CsUTiTe5 (space group Pmma) by HSEsol (remark: other calculations of this phase find no net moment) => net moment per formula unit 2.62 μB
haydeeite (Cu3Mg(OH)6Cl2) by DFT-PBEsol (remark: in its own antiferromagnetic order) => total spin moment 0.00 μB per formula unit
Pb2Bi2O4Te (space group I4/mmm) by DFT-r2SCAN => magnetic moment per formula unit 0.00 μB
copper iron vanadium oxide CuFe2V3O12 (space group P-1) by r2SCAN+U => magnetic moment 0.00 μB/formula unit